DFT results

Na₄Al₃Si₃O₁₂Cl in P-43n was studied in DFT-r2SCAN (remark: signs depend on the cell's orientation), where its electronic contribution to the Pockels coefficient r41 equals -0.25 pm/V. Ti₂V₃Fe in R-3m was studied in DFT-r2SCAN, where its elastic stiffness constant C11 equals 248 GPa, its elastic stiffness constant C12 equals 123 GPa, its elastic stiffness constant C13 equals 140 GPa, its elastic stiffness constant C33 equals 232 GPa, its elastic stiffness constant C44 equals 74.6 GPa and its elastic stiffness constant C14 equals 11.1 GPa. Within r2SCAN+rVV10 shifted to the HSE06 gap, Ra₂TeSe in R-3m is found to have an optical absorption edge at 1 μm⁻¹ (direct transitions only) of 2.87 eV, a computed blueshift of the absorption onset from the bandgap of 0.23 eV, an optical absorption edge at 10 μm⁻¹ (direct transitions only) of 3.19 eV, a direct absorption coefficient at 589 nm of 0.00 per μm and an ideal solar cell efficiency for a 0.5 μm thick absorber with direct absorption only of 5.6 %. KNaMoO₄ in P2₁/m was studied in r2SCAN shifted to the HSE06 gap, where its refractive index at 589 nm for light polarized along b equals 1.72, its refractive index along the c axis at 589 nm equals 1.74 and its index of refraction for 589 nm light polarized perpendicular to the bc-plane equals 1.79. Within DFT-r2SCAN, ScRhPdCu in Pmmm is found to have a resistivity–mean free path product along the worst axis of 15.8 ×10⁻¹⁶ Ω m². K2GeSi6O15 in Cc was studied in r2SCAN shifted to the HSE06 gap, where its optical absorption edge at 1 μm⁻¹ (direct transitions only) equals 7.31 eV, its computed blueshift of the absorption onset from the bandgap equals 0.79 eV, its optical absorption edge at 10 μm⁻¹ (direct transitions only) equals 8.34 eV, its direct absorption coefficient at 589 nm equals 0.00 per μm and its ideal solar cell efficiency for a 0.5 μm thick absorber with direct absorption only equals 0.0 %. Substitutional P on the Se site in InGeSe in R-3m (in the growth limit that most favours this defect) was studied in r2SCAN+rVV10 with HSE06 band edges, where its formation energy (EF = Eg/2) equals 0.79 eV. A neutral Al-on-In antisite defect (site 2 of 2) in In₆AlSb₇ in R3 (42 atoms per supercell) was studied in r2SCANh, where its computed width of the largest electronic gap close to EF equals 0.811 eV and its computed energy gap between occupied and unoccupied states equals 0.811 eV. a-Se₉₁Si₉ was studied in r2SCAN+rVV10 (remark: a learned potential made the glass), where its mass density ρm equals 4.00 g/cm3. BaInAl in Pnma was studied in DFT-r2SCAN, where its partial DOS of Ba 5d states at EF per eV and Ba atom equals 0.12, its partial DOS of In 5s states at EF per eV and In atom equals 0.024, its partial DOS of In 5p states at EF per eV and In atom equals 0.11 and its partial DOS of Al 3p states at EF per eV and Al atom equals 0.11. Ba₂Cu₃F₁₀ in C2/m was studied in r2SCAN+U, where its E_above_hull equals 21 meV/atom and its crystallographic density Dx equals 5.40 g/cm3. PrNdW₂N₆ in Pc was studied in r2SCANh (remark: 4f levels left out), where its computed minimum direct band gap equals 1.85 eV and its bandgap calculated with spin–orbit coupling (SOC) equals 1.83 eV. Within DFT-PBEsol, WCrNi₆ in Pmm2 (-1% strain applied along the [010] axis) is found to have an atomic volume of 11.0 Å3/atom. Within MS-PBEl, Zr4PtGa in I422 is found to have an atomic volume of 20.2 Å3/atom. C2N4O4S3 in C2/c (at 4.5 GPa) was studied in DFT (LDA), where its directionally averaged hole effective mass (harmonic mean) equals 1.545 m₀. Within DFT-PBEsol, Mg₂HgZnTe₄ in Pmm2 (remark: doubtful) is found to have a static dielectric constant of 11.7.